[r²SCAN+rVV10] Bi₂CsNaPd (#63): mean atoms-in-molecules (AIM) charge on Cs = 0.67 e, mean atoms-in-molecules (AIM) charge on Na = 0.82 e, mean atoms-in-molecules (AIM) charge on Pd = -0.57 e, mean atoms-in-molecules (AIM) charge on Bi = -0.46 e